DFT results

According to r²SCAN, Sc6AuC4 (Cmcm, #63) has a N(E_F) including spin-orbit coupling of 0.34 per eV per atom.
At the r²SCAN level, SrAu5In2 (Immm, #71) shows a N(E_F) including spin-orbit coupling of 0.31 per eV per atom.
At the r²SCAN level, Ba2BiCuO6 (I4/mmm) shows a N(E_F) including spin-orbit coupling of 0.05 per eV per atom.
According to r2SCAN+rVV10, Ag3ReBr2Cl6 (C2/m, #12) has a N(E_F) including spin-orbit coupling of 0.32 per eV per atom.
According to r²SCAN, HfZrCoAs (P21/m) has a N(E_F) including spin-orbit coupling of 0.58 per eV per atom.
At the r2SCAN+rVV10 level, LaMg2Bi3 (Pmc21) shows a N(E_F) including spin-orbit coupling of 0.13 per eV per atom.
According to r²SCAN, Y2Ir3Al9 (Cmcm) has a N(E_F) including spin-orbit coupling of 0.31 per eV per atom and a spin-orbit-corrected cohesive energy E_coh of 5.20 eV atom⁻¹.
According to r²SCAN, Y4AuS3 (Cmmm, #65) has a N(E_F) including spin-orbit coupling of 0.54 per eV per atom.
At the r2SCAN+rVV10 level, PdZrTe3 (P21/m, #11) shows a N(E_F) including spin-orbit coupling of 0.62 per eV per atom.
According to r²SCAN, Ca3PtZn2 (Pnma, #62) has a N(E_F) including spin-orbit coupling of 0.63 per eV per atom and a spin-orbit-corrected cohesive energy E_coh of 2.92 eV atom⁻¹.
At the r2SCAN+rVV10 level, LaSnSb3 (Pbcm, #57) shows a N(E_F) including spin-orbit coupling of 0.38 per eV per atom.
According to r²SCAN, SrIrGa (C2/m, #12) has a N(E_F) including spin-orbit coupling of 0.71 per eV per atom.
At the r²SCAN level, RuIrZn (I4mm) shows a N(E_F) including spin-orbit coupling of 0.68 per eV per atom and a spin-orbit-corrected cohesive energy E_coh of 4.74 eV atom⁻¹.
According to r²SCAN, Y2TaIr4Ga3 (P-4m2) has a N(E_F) including spin-orbit coupling of 0.55 per eV per atom.
At the r²SCAN level, IrCu3 (P4/nmm, #129) shows a N(E_F) including spin-orbit coupling of 0.40 per eV per atom and a spin-orbit-corrected cohesive energy E_coh of 4.48 eV atom⁻¹.
At the r²SCAN level, Ta4RhIr3 (Pmmm, #47) shows a N(E_F) including spin-orbit coupling of 0.72 per eV per atom and a spin-orbit-corrected cohesive energy E_coh of 7.43 eV atom⁻¹.
According to r²SCAN, LaHfIr2Al (I-4m2) has a N(E_F) including spin-orbit coupling of 0.64 per eV per atom and a spin-orbit-corrected cohesive energy E_coh of 6.19 eV atom⁻¹.
According to r²SCAN, Hf3Cu2Al4 (C2/m) has a N(E_F) including spin-orbit coupling of 0.41 per eV per atom and a spin-orbit-corrected cohesive energy E_coh of 4.89 eV atom⁻¹.
At the r²SCAN level, Ba2AuZn3Al4 (P-4m2, #115) shows a N(E_F) including spin-orbit coupling of 0.47 per eV per atom.
At the r²SCAN level, Sr2Au8Bi (C2/m, #12) shows a N(E_F) including spin-orbit coupling of 0.31 per eV per atom.
According to r2SCAN+rVV10, AgMo6Te6 (C2/m, #12) has a N(E_F) including spin-orbit coupling of 0.29 per eV per atom.
According to r²SCAN, Sc2Ru5SnB2 (P4/mbm, #127) has a N(E_F) including spin-orbit coupling of 0.78 per eV per atom.
According to r²SCAN, Y4PtSe3 (I4/mmm, #139) has a N(E_F) including spin-orbit coupling of 0.74 per eV per atom.
According to r²SCAN, Ba3Au4Ga4 (Immm, #71) has a N(E_F) including spin-orbit coupling of 0.62 per eV per atom.